manganese tetraboride (MnB$_{4}$) [No. 71] / optB88-vdW / density of states within about 0.2 eV of the Fermi energy 0.158 states/eV per atom / electron spin polarization in an energy window around E$_{F}$ -16.74 % / maximum local spin moment 0.558 μB
PbAu2S4 [I41/a] / r2SCAN shifted to the HSE06 gap / refractive index perpendicular to the c axis at 589 nm 3.51 / n$_{c}$(589 nm) 4.44
Ca11InSb9 [Iba2], (100) surface, ending in 2 Ca over Sb / r2SCAN+rVV10 / offset of the empty surface band minimum below the bulk CBM 0.30 eV / average surface stress (f$_{xx}$ + f$_{yy}$)/2 (positive in tension) -0.2 N/m
Ba$_{3}$PtAu$_{2}$ [No. 65] / DFT (r2SCAN) / reflectivity for light of wavelength 450 nm 39 % / reflectivity for light of wavelength 550 nm 37 % / reflectivity for light of wavelength 633 nm 27 % / reflectivity for light of wavelength 650 nm 26 %